DFT results

[DFT (r2SCAN)] Ti3Pt2Ga (P4/mmm, No. 123): volume of the conventional unit cell = 91.98 Å³, number of formula units Z = 1, volume per atom = 15.33 Å³
[revPBE] HfTiB2 (Pmc21): cell volume V = 96.58 Å³, number of atoms in the cell = 8
[mBEEF] TiPtSi (F-43m, No. 216): unit cell volume = 198.1 Å³, number of atoms in the cell = 12
[DFT-PBE] Ru3Al (Fm-3m, No. 225): conventional cell volume = 224.7 Å³, number of atoms in the cell = 16
[hybrid DFT (HSE06)] rock-salt yttrium(III) nitride (Fm-3m, No. 225): unit cell volume (Z = 4) = 116.3 Å³
[DFT-PBEsol] BiSb3SeTe5 (Imm2): volume of the unit cell (20 atoms) = 603.6 Å³, volume per atom = 30.18 Å³
[PBE+D3(BJ)] arsenic (Pm-3m, No. 221): unit cell volume = 19.52 Å³, number of atoms in the cell = 1
[SevenNet-l3i5 (machine-learned potential)] SrSbAs2 (C2/m, No. 12): volume of the unit cell (16 atoms) = 465.6 Å³, volume per atom = 29.10 Å³
[PET-MAD-S 1.6 (machine-learned potential)] LiMgPtP (F-43m): unit-cell volume = 227.0 Å³, number of formula units Z = 4
[DFT (LDA)] ScIr2In (Fm-3m, No. 225): unit cell volume = 255.1 Å³, number of formula units Z = 4
[DFT (r2SCAN)] Mo3Re2C4 (P6_3/mmc, No. 194): unit cell volume (18 atoms) = 193.1 Å³
[DFT (r2SCAN)] Y6LuScO2 (Fm-3m, No. 225): unit cell volume = 940.1 Å³, number of formula units Z = 4
[DFT (r2SCAN)] UPd2Sn (Pnma, No. 62): unit-cell volume (16 atoms) = 325.3 Å³
[DFT-PBEsol] ordered Mg0.75Zn0.25O (Pm-3m, No. 221): conventional cell volume = 75.58 Å³, number of atoms in the cell = 8
[DFT (LDA)] KCaIrH6 (F-43m): cell volume V (36 atoms) = 398.1 Å³
[CHGNet 0.3.0 (machine-learned potential)] fluorite CdF2 (Fm-3m): unit cell volume (12 atoms) = 165.9 Å³
[DFT (r2SCAN)] BaSnH (Cmcm, No. 63): cell volume V (12 atoms) = 329.3 Å³
[DFT (r2SCAN)] CaZn2 (Imma, No. 74): conventional cell volume (12 atoms) = 247.1 Å³, volume per atom = 20.59 Å³
[hybrid DFT (HSE06)] Al3GaP2Sb2 (Pm): volume of the conventional unit cell = 196.0 Å³, number of formula units Z = 1, volume per atom = 24.50 Å³
[DFT (r2SCAN)] CdZnSb3As (P2_1/c, No. 14): conventional cell volume = 745.9 Å³, number of formula units Z = 4
[DFT (r2SCAN)] Cs4CdGa12Bi6P4 (I-43m, No. 217): volume of the conventional unit cell (Z = 2) = 1452 Å³
[DFT (r2SCAN)] Li5Fe3N4 (I-42m): cell volume V = 225.6 Å³, number of formula units Z = 2
[GAM] HgTa2O6 (Imm2, No. 44): volume of the unit cell (Z = 2) = 244.7 Å³
[DFT-PBE] barium silicide (P6/mmm, No. 191): unit-cell volume (Z = 1) = 76.83 Å³
[rev-vdW-DF2] NbWS4 (P-6m2, No. 187): volume of the unit cell (Z = 1) = 111.4 Å³, volume per atom = 18.57 Å³
[DFT (LDA)] palladium: cell volume V (4 atoms) = 56.79 Å³
[DFT (r2SCAN)] TiZr2Al (R-3m, No. 166): cell volume V (hexagonal axes) = 240.3 Å³, number of atoms in the cell = 12
[DFT (r2SCAN)] Th3Au4Sn4 (I-42m, No. 121): cell volume V = 630.7 Å³, number of formula units Z = 2
[r2SCAN+rVV10] Rb2Al2Si3S10 (Fdd2): volume of the conventional unit cell = 3467 Å³, number of formula units Z = 8
[PET-OMat-S+D3(BJ) (machine-learned potential)] ordered Si2.5Ge0.5N4 (Pm, No. 6): conventional cell volume (14 atoms) = 150.6 Å³, volume per atom = 10.76 Å³
[PET-OMat-S (machine-learned potential)] CdZnSeTe (R3m): volume of the conventional unit cell (hexagonal axes, 12 atoms) = 356.4 Å³, volume per atom = 29.70 Å³
[HSE06+D3] CaAgSeI (R-3m, No. 166): unit cell volume (hexagonal axes, Z = 6) = 710.1 Å³, volume per atom = 29.59 Å³